{"formula": "ScPb2NbO6", "sg": "Amm2, no. 38", "xc": "DFT (PBE)", "volume of the conventional unit cell [Å³]": 287.5, "number of atoms in the cell": 20}
{"formula": "Li2SnTeO6", "sg": "Pnn2", "xc": "r²SCAN+rVV10", "volume of the unit cell [Å³]": 216.0, "number of atoms in the cell": 20}
{"formula": "Ru3OsSi4", "sg": "Im-3m, no. 229", "xc": "DFT (PBEsol)", "volume of the conventional unit cell (Z = 2) [Å³]": 198.4, "volume per atom [Å³]": 12.40}
{"formula": "Pt2GeSi", "sg": "Pmn21", "xc": "r2SCAN meta-GGA", "unit cell volume [Å³]": 125.9, "number of formula units Z": 2}
{"formula": "SrMg2F6", "sg": "P-31m, no. 162", "xc": "r²SCAN+D3(BJ)", "unit-cell volume [Å³]": 121.3, "number of atoms in the cell": 9}
{"formula": "In3Al3P5As", "sg": "P3m1, no. 156", "xc": "GFN1-xTB (tight binding)", "unit cell volume (Z = 1) [Å³]": 286.2}
{"formula": "HfSnPtS6", "sg": "P-31c, no. 163", "xc": "SCAN+rVV10", "conventional cell volume (18 atoms) [Å³]": 393.8}
{"formula": "WMoSe2Te2", "sg": "P3m1, no. 156", "xc": "rev-vdW-DF2", "unit cell volume (6 atoms) [Å³]": 136.9, "volume per atom [Å³]": 22.82}
{"formula": "YAuGe", "sg": "P6_3mc, no. 186", "xc": "DFT (PBEsol)", "volume of the conventional unit cell (Z = 2) [Å³]": 121.7}
{"formula": "BaSrSn", "sg": "F-43m, no. 216", "xc": "vdW-DF2", "unit-cell volume [Å³]": 588.4, "number of atoms in the cell": 12}
{"formula": "Al2GaN3", "sg": "Cmc21", "xc": "DFT (PBEsol)", "unit cell volume [Å³]": 258.3, "number of formula units Z": 4}
{"formula": "Ca2CoO3", "sg": "Immm, no. 71", "xc": "rigid-ion Morse (force field)", "remark": "doubtful: it relaxed to a cell whose proportions differ from the given one's by over 8%", "unit cell volume (12 atoms) [Å³]": 153.2}
{"formula": "Ag4AuSnBi2", "sg": "P-4m2, no. 115", "xc": "PET-MAD-S 1.6 (machine-learned potential)", "volume of the unit cell (Z = 1) [Å³]": 174.8, "volume per atom [Å³]": 21.85}
{"formula": "chalcopyrite silver selenogallate", "sg": "I-42d, no. 122", "xc": "B1WC", "volume of the conventional unit cell [Å³]": 385.6, "number of formula units Z": 4}
{"formula": "CoPd2Al3", "sg": "P-3m1, no. 164", "xc": "DFT-LDA", "cell volume V [Å³]": 77.29, "number of atoms in the cell": 6, "volume per atom [Å³]": 12.88}
{"formula": "alpha-hafnium metal", "xc": "PBEsol, at 300 K with vibrations, on the crystal relaxed again in that", "unit cell volume (2 atoms) [Å³]": 43.48}
{"formula": "LaHfRh", "sg": "Pnma, no. 62", "xc": "r²SCAN+rVV10", "unit cell volume [Å³]": 281.2, "number of formula units Z": 4}
{"formula": "barium zinc oxysulfide", "sg": "P3m1, no. 156", "xc": "r2SCAN meta-GGA", "unit-cell volume [Å³]": 85.69, "number of atoms in the cell": 4, "volume per atom [Å³]": 21.42}
{"formula": "germanium disulphide-II", "xc": "B3PW91", "cell volume V (12 atoms) [Å³]": 299.7}
{"formula": "cubic calcium metagermanate perovskite", "xc": "DFT (PBEsol)", "unit cell volume (5 atoms) [Å³]": 52.32}
{"formula": "InGa5BAs7", "sg": "R3m, no. 160", "xc": "r2SCAN meta-GGA", "unit cell volume (hexagonal axes, 42 atoms) [Å³]": 935.4, "volume per atom [Å³]": 22.27}
{"formula": "In2ScAlN4", "sg": "Cm, no. 8", "xc": "DFT (PBE)", "volume of the conventional unit cell [Å³]": 227.7, "number of formula units Z": 2, "volume per atom [Å³]": 14.23}
{"formula": "Y2Sc2InGa2N7", "sg": "Imm2", "xc": "PET-OMat-S (machine-learned potential)", "cell volume [Å³]": 343.2, "number of atoms in the cell": 28, "volume per atom [Å³]": 12.26}
{"formula": "LaMoBO6", "sg": "P2_1, no. 4", "xc": "r²SCAN+rVV10", "conventional cell volume (Z = 2) [Å³]": 286.9, "volume per atom [Å³]": 15.94}
{"formula": "Ca2PtZn", "sg": "Amm2", "xc": "DFT (PBE)", "unit cell volume (Z = 2) [Å³]": 198.8}
{"formula": "chromium gallium carbide", "sg": "P6_3/mmc, no. 194", "xc": "vdW-DF2", "cell volume V [Å³]": 96.96, "number of formula units Z": 2}
{"formula": "NiMn2O6", "sg": "P-31m, no. 162", "xc": "r²SCAN+U", "cell volume V [Å³]": 97.83, "number of atoms in the cell": 9}
{"formula": "HfNiSi", "sg": "Pnma, no. 62", "xc": "r2SCAN meta-GGA", "cell volume (Z = 4) [Å³]": 172.7}
{"formula": "germanium", "sg": "R-3m, no. 166", "xc": "DFT-LDA", "conventional cell volume (hexagonal axes) [Å³]": 263.0, "number of atoms in the cell": 12}
{"formula": "ZrTiAl", "sg": "P6_3/mmc, no. 194", "xc": "r2SCAN meta-GGA", "unit cell volume (6 atoms) [Å³]": 111.2}
{"formula": "rock salt chromium(III) nitride", "xc": "r²SCAN+rVV10", "cell volume V (Z = 4) [Å³]": 70.56, "volume per atom [Å³]": 8.820}
{"formula": "hcp technetium", "xc": "PET-OMat-S (machine-learned potential)", "unit-cell volume [Å³]": 28.79, "number of atoms in the cell": 2}